- spinel cobaltosic oxide: revPBE+D3 (remark: D3 may have made this false) conventional cell volume (Z = 8) 524.7 Å³
- SnCuS₂ in No. 99: rev-vdW-DF2 conventional cell volume (4 atoms) 80.65 Å³
- gamma′-PtFe₃N: r2SCAN conventional cell volume 56.90 Å³, number of atoms in the cell 5, volume per atom 11.38 Å³
- TaCs₄Sb₃N₈ in No. 81: PBEsol conventional cell volume (Z = 1) 325.1 Å³
- PtRhCu₂ in No. 139: PBE conventional cell volume (Z = 2) 108.5 Å³, volume per atom 13.57 Å³
- ZnCdSe₂ in No. 122: PBEsol conventional cell volume 400.7 Å³, number of atoms in the cell 16, volume per atom 25.04 Å³
- Ag₂GeMoN₄ in No. 82: PBEsol conventional cell volume (Z = 2) 213.2 Å³, volume per atom 13.32 Å³
- CuMoTi₆ in No. 47: BEEF-vdW conventional cell volume (Z = 1) 130.1 Å³, volume per atom 16.26 Å³
- Cd3BeN2O in P4/mmm: r2SCAN conventional cell volume 91.16 Å³, number of atoms in the cell 7
- Al₄Mn₂Sc₅ in No. 55: r2SCAN conventional cell volume (22 atoms) 416.5 Å³
- BiMg₂SbO₆ in No. 148: MACE-MPA-0 (machine-learned potential) conventional cell volume (hexagonal axes) 390.1 Å³, number of formula units Z 3
- MgCd4S2Se3 in R3m: PET-MAD-S 1.6+D3(BJ) (machine-learned potential) conventional cell volume (hexagonal axes) 792.2 Å³, number of atoms in the cell 30
- Al₂In₂As₃Sb in No. 25: PET-OMat-S (machine-learned potential) conventional cell volume 223.9 Å³, number of atoms in the cell 8
- platinum monoboride in No. 194: rev-vdW-DF2 conventional cell volume (4 atoms) 44.46 Å³
- Pt₂Rh₃Co₃ in No. 25: PBEsol conventional cell volume (Z = 1) 104.1 Å³, volume per atom 13.01 Å³
- W2MoReS8 in P-6m2: PBE+D3(BJ) conventional cell volume 206.6 Å³, number of atoms in the cell 12